DFT results

Compound; Space group; Functional; Result
rhombohedral Sn4CdS3Te2; R3m; GGA-PBE; "cell volume V (hexagonal axes) 815.4 Å³; number of formula units Z 3"
tetragonal ScTiNi4Al2; P4/mmm; DFT-LDA; "cell volume 99.83 Å³; number of atoms in the cell 8"
vysotskite (PdS); P42/m; PET-OMAD-S (machine-learned potential); cell volume (16 atoms) 269.8 Å³
KCr4Sb12; Im-3; GGA-PBE; volume of the unit cell (34 atoms) 878.2 Å³